Simulation summary

compound; symmetry; functional; remark; net magnetic moment μ [μB/atom]
Pd12Au3Sb; P4/mmm, No. 123; r2SCAN meta-GGA; -; 0.07
U2N3H; C2/m, No. 12; r2SCAN meta-GGA; -; 0.33
PtGe4; Ccce, No. 68; r2SCAN meta-GGA; -; 0.00
Ba12CuAu5; C2/m, No. 12; r2SCAN+rVV10; -; 0.05
Mg6ZnFeO8; P4/mmm, No. 123; r2SCAN+U; -; 0.00
Ba3RuP3; Cmce, No. 64; r2SCAN meta-GGA; the magnetic order is undecided; 0.00
Sr2MgTcO6; Fm-3m, No. 225; r2SCAN meta-GGA; -; 0.10
Y5Ga4; C2/m, No. 12; r2SCAN meta-GGA; -; 0.16
Y2Zr6O15; Amm2, No. 38; r2SCAN meta-GGA; -; 0.00
MgCdZn2O4; I-42m, No. 121; HSE06 hybrid DFT; -; 0.00
TiAu2; I4/mmm; r2SCAN+rVV10; in its own antiferromagnetic order; 0.00
Ni3Pt2; R-3m, No. 166; r2SCAN meta-GGA; -; 0.61